At the r²SCAN level, Co7Mn9 (Pm-3m, No. 221) shows a CIE L* of 76, a colour parameter a* of 0.00, a b* of -3 and a C*ab of 3.
At the r²SCAN level, Ni2MgY2 (Cmmm, No. 65) shows a resistivity–mean free path product along the worst axis of 17.9 ×10⁻¹⁶ Ω m².